Computed values

With r2SCAN+U, we obtain for Mg14TiVO16 (space group Pmmm) an average electron effective mass of 0.38 m_0.
With r2SCAN+U, we obtain for Cs2LiMoF6 (space group Fm-3m) an average electron effective mass of 22.00 m_0.
Calculations on WCs3O3F3 (space group R3) with r2SCAN (remark: doubtful) yield an average electron effective mass of 3.32 m_0.
With r2SCAN+D3(BJ), we obtain for Hf2TiS3Se3 (space group P3m1) an average electron effective mass of 0.99 m_0.